Computed values

In5RhPr (#123) | r2SCAN | L* (CIELAB colour): 82 | a* value: -3 | b*: 2 | C* (CIELAB color): 4
Ir2MoTi3 (#65) | r2SCAN | L* (CIELAB colour): 83 | a* value: -2 | b*: 5 | C* (CIELAB color): 5
In3Cu2IrMg3 (#189) | r2SCAN | L* (CIELAB colour): 86 | a* value: 0.00 | b*: 4 | C* (CIELAB color): 4
Nb14TaZr (#65) | r2SCAN | L* (CIELAB colour): 78 | a* value: 2 | b*: -2 | C* (CIELAB color): 3
SnAu2Sr2 (#15) | r2SCAN | L* (CIELAB colour): 80 | a* value: 0.00 | b*: 3 | C* (CIELAB color): 3
Y8P3NSe3 (#166) | r2SCAN | L* (CIELAB colour): 53 | a* value: 8 | b*: -10 | C* (CIELAB color): 13
Sn4Ca3 (#71) | r2SCAN | L* (CIELAB colour): 72 | a* value: 0.00 | b*: -5 | C* (CIELAB color): 5
Ru6Ta5Zr (#10) | r2SCAN | L* (CIELAB colour): 78 | a* value: 1 | b*: -2 | C* (CIELAB color): 2
D023-ZrGa3 (I4/mmm) | r2SCAN | L* (CIELAB colour): 83 | a* value: -2 | b*: 0.00 | C* (CIELAB color): 2
Al3FeNb2 (#194) | r2SCAN | L* (CIELAB colour): 78 | a* value: 0.00 | b*: 0.00 | C* (CIELAB color): 1
Sn2In2Au7Ag (#139) | r2SCAN | L* (CIELAB colour): 92 | a* value: -2 | b*: 6 | C* (CIELAB color): 6
Sn5La4Si2 (#10) | r2SCAN | L* (CIELAB colour): 77 | a* value: 1 | b*: 1 | C* (CIELAB color): 2
ZnSrGe (#194) | r2SCAN | L* (CIELAB colour): 78 | a* value: -4 | b*: 11 | C* (CIELAB color): 12
Ni2FeLa (#166) | r2SCAN | L* (CIELAB colour): 80 | a* value: -4 | b*: 3 | C* (CIELAB color): 4
GaMg2Sr2 (#15) | r2SCAN | L* (CIELAB colour): 83 | a* value: -1 | b*: 2 | C* (CIELAB color): 3
Ga3Zn4CuLa2 (#115) | r2SCAN | L* (CIELAB colour): 78 | a* value: -1 | b*: 2 | C* (CIELAB color): 2
ZnCu2Ba (#160) | r2SCAN | L* (CIELAB colour): 82 | a* value: 2 | b*: 9 | C* (CIELAB color): 10
AlMgBaGe2 (#119) | r2SCAN | L* (CIELAB colour): 75 | a* value: -1 | b*: -5 | C* (CIELAB color): 5
AlFe4Ti (#216) | r2SCAN | L* (CIELAB colour): 80 | a* value: 2 | b*: 2 | C* (CIELAB color): 3
Al3AuSr3Si2 (#189) | r2SCAN | L* (CIELAB colour): 81 | a* value: -2 | b*: 5 | C* (CIELAB color): 5
AlRuCrV (#216) | r2SCAN | L* (CIELAB colour): 76 | a* value: 1 | b*: -1 | C* (CIELAB color): 2
Nb10Si3B3 (#42) | r2SCAN | L* (CIELAB colour): 77 | a* value: 0.00 | b*: 3 | C* (CIELAB color): 3
TaRhP (Pnma) | r2SCAN | L* (CIELAB colour): 77 | a* value: 1 | b*: 2 | C* (CIELAB color): 3
Al2CuPdIr2Ti2 (#115) | r2SCAN | L* (CIELAB colour): 74 | a* value: 0.00 | b*: 9 | C* (CIELAB color): 9
AuPd2Ca5 (#140) | r2SCAN | L* (CIELAB colour): 82 | a* value: 0.00 | b*: 11 | C* (CIELAB color): 11
Fe2V (#139) | r2SCAN | L* (CIELAB colour): 77 | a* value: 0.00 | b*: -1 | C* (CIELAB color): 1
ZnY2Sb (#38) | r2SCAN+rVV10 | L* (CIELAB colour): 67 | a* value: 4 | b*: -2 | C* (CIELAB color): 5
Mn2FeGe (F-43m) | r2SCAN | L* (CIELAB colour): 77 | a* value: 2 | b*: 0.00 | C* (CIELAB color): 2
Ti8FeZn3 (P4/mmm) | r2SCAN | L* (CIELAB colour): 80 | a* value: 1 | b*: 3 | C* (CIELAB color): 3
Au2Pd2Sr3Ge4 (#71) | r2SCAN | L* (CIELAB colour): 75 | a* value: -2 | b*: 8 | C* (CIELAB color): 8
Sn2Sc2Y2N (#139) | r2SCAN | L* (CIELAB colour): 74 | a* value: -5 | b*: 13 | C* (CIELAB color): 14
In2CuCa (#63) | r2SCAN | L* (CIELAB colour): 82 | a* value: -3 | b*: 0.00 | C* (CIELAB color): 3